First-principles data

Ga₃Fe₂Ti₃ (space group No. 189); r²SCAN; Drude plasma frequency 3.55 eV; rms Fermi velocity ⟨v_F²⟩^(1/2) 3.40 ×10⁵ m/s; ρ·λ 14.5 ×10⁻¹⁶ Ω m²; smallest intraband plasma frequency 2.63 eV; maximum plasma frequency 4.88 eV; best-axis ρλ 8.26 ×10⁻¹⁶ Ω m²
Ni₅ZrSi (space group No. 123); r²SCAN; bare Drude plasma energy 2.74 eV; minimum unscreened ħω_p over polarizations 2.55 eV; energy of the lowest plasmon mode 16.71 eV; −ε′/ε″ (633 nm) 0.04; solar absorptance of an opaque sample 40 %; daylight transmission at 10 nm thickness 14 %